Calculated properties

According to optB86b-vdW, ordered CuBr1.5Cl0.5 [#1] has a volume per atom of 24.1 Å3/atom.